[r²SCAN] Zn2GeSiN4 (P21), (10-1) surface, ending in N (out of ZnN) over Zn (out of ZnN) and Zn: computed energy gap at the surface = 0.36 eV
[r²SCAN+rVV10] hexagonal BaAgP (P6_3/mmc), (10-12) facet, terminated by AgP over 2 Ba: computed energy gap at the surface = 0.39 eV
[r²SCAN] M-type GdTaO4, (110) facet, terminated by GdO over O: computed energy gap at the surface = 4.18 eV